Computed values

Compound, Symmetry, Functional, Net magnetic moment [μB per formula unit]
BaNi2F6, P-31m, r2SCAN+rVV10, 4.00